crystal & space group & functional & result & experimental value \\
\hline
LiCrGe$_2$O$_6$ & R3 & r²SCAN & density 5.42 g/cm³; cohesive energy 4.99 eV/atom & - \\
Au$_3$Mo$_4$F$_{32}$ & P-1 & r²SCAN+U & density 3.57 g/cm³; energy above competing phases 44 meV/atom & - \\
CoB & P6/mmm & r²SCAN & density 7.11 g/cm³; energy above competing phases 283 meV/atom; cohesive energy 5.46 eV/atom; states at Fermi level 0.57 per eV per atom & CoB (orthorhombic, Pnma): density 7.25 g/cm³ \\
TmPtSn & P-62m & r²SCAN & density 12.72 g/cm³; states at Fermi level 0.285 per eV per atom & - \\